DFT results

According to r2SCAN+rVV10, AuVO4 [Cc] has an E above hull of 137 meV per atom, an E_coh of 4.75 eV atom⁻¹, a ρ_calc of 5.77 g/cc and an energy of formation including the spin-orbit interaction of -1.412 eV atom⁻¹.
According to r²SCAN, ordered Sr0.5Ca0.5CuO2 [Amm2] has an E above hull of 26 meV per atom, an E_coh of 4.83 eV atom⁻¹ and a ρ_calc of 4.94 g/cc.
At the r2SCAN+rVV10 level, ordered Ba0.5Ca0.5As [P-62m] shows an E above hull of 36 meV per atom, an E_coh of 3.90 eV atom⁻¹ and a ρ_calc of 4.38 g/cc.